Computed values

r2SCAN meta-GGA gives Li2ZrN2 [P-3m1] (at 300 K) a cubic forces at classical thermal displacements percent of harmonic of 13, a four phonon percent of heat carrying phonons scattering of 7 and a tunnelling percent of conductivity of 3.
r2SCAN meta-GGA gives TaNb5Mo6 [Immm] (+3% biaxial strain in the (100) plane) a volume of 17.2 Å³ per atom.
HSE06 with spin–orbit coupling predicts that holes in Cs2GeF6 [Fm-3m] (remark: The holes are so heavy that they may hop rather than move in bands, which the calculation assumes) has a Seebeck coefficient at 900 K (doping 1e+18 per cm³) of 1007 μV/K, a Seebeck coefficient at 900 K (doping 1e+19 per cm³) of 810 μV/K, a Seebeck coefficient at 900 K (doping 1e+20 per cm³) of 612 μV/K and a Seebeck coefficient at 900 K (doping 1e+21 per cm³) of 416 μV/K.
r2SCAN meta-GGA gives the (001) face of CaCo2Ge2 [I4/mmm] (top layer half a layer of Ca, then Ge) a work function of 1.92 eV.